First-principles data

We ran r2SCAN+rVV10 on Pm-3m YAg(110) on Pbcn MgTe2O5(001) and found that its d_min (film–substrate) is 2.04 Å and its potential step due to the interface dipole is 0.12 eV.
When hexagonal vanadium diboride (10-11) deposited on hexagonal silicon nitride (10-10) is calculated with r2SCAN+rVV10, the d_min (film–substrate) is 1.54 Å and the potential step due to the interface dipole is -0.681 eV.
When cubic trivanadium silicide (100) deposited on tetragonal nickel fluoride (100) is calculated with r2SCAN+rVV10, the d_min (film–substrate) is 1.94 Å and the potential step due to the interface dipole is -1.87 eV.
When tetragonal titanium trialuminide (112) deposited on trigonal aluminum phosphate (10-10) is calculated with r2SCAN+rVV10, the d_min (film–substrate) is 1.94 Å and the potential step due to the interface dipole is -0.62 eV.
We ran r2SCAN+rVV10 on monoclinic cobalt monogermanide (001) deposited on tetragonal InGaSb2(112) [zincblende (110)] and found that its d_min (film–substrate) is 2.33 Å and its potential step due to the interface dipole is -0.582 eV.
We ran r2SCAN+rVV10 on cubic titanium nitride (100) deposited on orthorhombic cesium peroxide (013), coincidence cell 2 and found that its d_min (film–substrate) is 3.26 Å and its potential step due to the interface dipole is 1.86 eV.
We ran r2SCAN+rVV10 on cubic magnesium aluminate (100) deposited on orthorhombic strontium hafnate (010), coincidence cell 2 and found that its d_min (film–substrate) is 1.85 Å.